Computed values

Calculations on YMgCu (space group P-62m) with r²SCAN yield a volume of the conventional unit cell of 191.4 Å³, a number of formula units Z of 3 and a volume per atom of 21.27 Å³.

Calculations on Ag2HgGeSe4 (space group Pmn21) with GGA-PBEsol yield a volume of the conventional unit cell of 413.1 Å³, a number of atoms in the cell of 16 and a volume per atom of 25.82 Å³.

With r²SCAN, we obtain for Au2In2Sb (space group P-3m1) a volume of the conventional unit cell of 120.5 Å³ and a number of atoms in the cell of 5.

With r²SCAN, we obtain for orthorhombic perovskite PrRuO3 a volume of the conventional unit cell (Z = 4) of 248.4 Å³ and a volume per atom of 12.42 Å³.

Calculations on Lu4Pd3 (space group I4/mmm) with r²SCAN yield a volume of the conventional unit cell (Z = 2) of 301.3 Å³ and a volume per atom of 21.52 Å³.

With r²SCAN, we obtain for Hf2TiIr3Bi2Sb (space group I-4m2) a volume of the conventional unit cell (18 atoms) of 379.6 Å³.

With r²SCAN, we obtain for C14 HfOs2 a volume of the conventional unit cell of 198.1 Å³ and a number of formula units Z of 4.

With rMS-RPBEl, we obtain for SnSi7C2 (space group Imm2) a volume of the conventional unit cell of 308.1 Å³ and a number of formula units Z of 2.

Calculations on PdSi3P4 (space group I-42m) with r2SCAN+rVV10 yield a volume of the conventional unit cell (16 atoms) of 290.2 Å³ and a volume per atom of 18.14 Å³.

Calculations on LaMn4Sn2 (space group P4/nmm) with r²SCAN yield a volume of the conventional unit cell (14 atoms) of 300.3 Å³.

Calculations on Cs2Ce2ZrSe6 (space group C2/m) with r2SCAN+rVV10 yield a volume of the conventional unit cell of 775.1 Å³, a number of formula units Z of 2 and a volume per atom of 35.23 Å³.

With PET-OMat-S (machine-learned potential), we obtain for NiAuSn6 (space group R-3) a volume of the conventional unit cell (hexagonal axes) of 589.1 Å³, a number of formula units Z of 3 and a volume per atom of 24.55 Å³.

With PET-OMAD-S (machine-learned potential), we obtain for chalcopyrite magnesium germanium diarsenide a volume of the conventional unit cell (Z = 4) of 394.3 Å³.

With HSE06+D3(BJ), we obtain for ZrTa3Si3GeTe4 (space group Cm) a volume of the conventional unit cell (Z = 2) of 477.6 Å³.

With MS1, we obtain for CaNi2GeSi (space group P4/nmm) a volume of the conventional unit cell of 155.7 Å³, a number of atoms in the cell of 10 and a volume per atom of 15.57 Å³.

Calculations on Sr3Cu2Sc2O5S2 (space group I4/mmm) with r²SCAN yield a volume of the conventional unit cell (28 atoms) of 428.7 Å³.